DFT results

trigonal BaAlGeH (space group P3m1) was studied in GGA-PBE, where its unit-cell volume (4 atoms) equals 86.62 Å³.
rhombohedral TiTa2V2C3 (space group R-3m) was studied in r²SCAN, where its unit-cell volume (hexagonal axes, 24 atoms) equals 283.4 Å³.
TaWC2 (space group P4/mmm) was studied in r²SCAN, where its unit-cell volume (4 atoms) equals 43.11 Å³.
ScNi4H4 (space group I4/m) was studied in r²SCAN, where its unit-cell volume (18 atoms) equals 137.7 Å³ and its volume per atom equals 7.650 Å³.
monoclinic ordered CaGe0.5Si0.5N2 (space group Pc) was studied in r²SCAN, where its unit-cell volume equals 207.5 Å³ and its number of atoms in the cell equals 16.
rhombohedral TiCrH4 (space group R-3m) was studied in r²SCAN, where its unit-cell volume (hexagonal axes, Z = 3) equals 126.0 Å³ and its volume per atom equals 7.000 Å³.
Within rev-vdW-DF2, rhombohedral Zr3S5Se (space group R3) is found to have a unit-cell volume (hexagonal axes) of 618.5 Å³ and a number of formula units Z of 3.
Within r²SCAN, K3MoO3 (space group R-3) is found to have a unit-cell volume (hexagonal axes, Z = 6) of 843.4 Å³.
orthorhombic CaZnSO (space group Pmm2) was studied in WC, where its unit-cell volume equals 134.3 Å³, its number of atoms in the cell equals 8 and its volume per atom equals 16.79 Å³.
Within GGA-PBEsol, CsCl-type TiRu is found to have a unit-cell volume of 28.27 Å³ and a number of atoms in the cell of 2.
Within SevenNet-0 (machine-learned potential), rhombohedral K3Ag3BiP (space group R3m) is found to have a unit-cell volume (hexagonal axes, Z = 3) of 748.9 Å³.
tetragonal Sm2Zr3F16 (space group P422) was studied in r²SCAN, where its unit-cell volume equals 270.5 Å³ and its number of atoms in the cell equals 21.
Ca2CoWO6 (space group C2/m) was studied in r²SCAN+U, where its unit-cell volume equals 235.0 Å³ and its number of formula units Z equals 2.
rhombohedral Tm2Fe17C3 (space group R-3m) was studied in r²SCAN, where its unit-cell volume (hexagonal axes) equals 813.1 Å³ and its number of formula units Z equals 3.
Within MS0, ScNb4Cu (space group P4/mmm) is found to have a unit-cell volume of 105.5 Å³, a number of atoms in the cell of 6 and a volume per atom of 17.59 Å³.
Within GGA-PBEsol, tetragonal NbVF6 (space group I4/mmm) is found to have a unit-cell volume of 252.8 Å³ and a number of formula units Z of 2.